Crystal	Symmetry	Functional	Result
La3Ni4Si4	Immm	r2SCAN	plasma frequency 3.3 eV; v$_F$,rms 0.32 ×10⁶ m/s; N_↑(E$_F$) + N_↓(E$_F$) 0.73 per eV per atom; λ$_e$-ph 0.61; transport EPC parameter 0.65; phonon energy at which the cumulative transport electron-phonon coupling reaches half its total 13 meV
In4Pt4Dy	#194	r2SCAN	plasma frequency 5.1 eV; v$_F$,rms 0.74 ×10⁶ m/s; ω$_{log}$ 11 meV; root-mean-square phonon energy ħω_2 weighted by electron–phonon coupling 12 meV; λ⟨ω²⟩ 50 meV²; median phonon energy weighted by α²F(ω)/ω 10 meV
cubic P$_3$Pd	No. 204	r2SCAN	plasma frequency 2.5 eV; v$_F$,rms 0.28 ×10⁶ m/s; N_↑(E$_F$) + N_↓(E$_F$) 0.54 per eV per atom; λ$_e$-ph 0.65; transport EPC parameter 0.65; phonon energy at which the cumulative transport electron-phonon coupling reaches half its total 32 meV
tetragonal HfNTa	No. 129	PBEsol + SOC	plasma frequency 5.0 eV; v$_F$,rms 0.53 ×10⁶ m/s; ω$_{log}$ 19 meV; root-mean-square phonon energy ħω_2 weighted by electron–phonon coupling 32 meV; λ⟨ω²⟩ 510 meV²; median phonon energy weighted by α²F(ω)/ω 16 meV
hexagonal CuLaMg$_4$	No. 189	r2SCAN	plasma frequency 3.4 eV; v$_F$,rms 0.41 ×10⁶ m/s; ω$_{log}$ 13 meV; root-mean-square phonon energy ħω_2 weighted by electron–phonon coupling 17 meV; λ⟨ω²⟩ 100 meV²; median phonon energy weighted by α²F(ω)/ω 12 meV
tetragonal AuIn$_3$Sr	No. 107	r2SCAN	a-axis plasma energy 5.8 eV; ħω_p,c 5.5 eV
hexagonal Bi$_2$PZr$_6$	No. 189	PBEsol + SOC	plasma frequency 2.2 eV; v$_F$,rms 0.22 ×10⁶ m/s; N_↑(E$_F$) + N_↓(E$_F$) 0.80 per eV per atom; λ$_e$-ph 0.63; transport EPC parameter 0.63; phonon energy at which the cumulative transport electron-phonon coupling reaches half its total 16 meV
GaZr3N2	P63/mmc	r2SCAN	a-axis plasma energy 3.1 eV; ħω_p,c 3.0 eV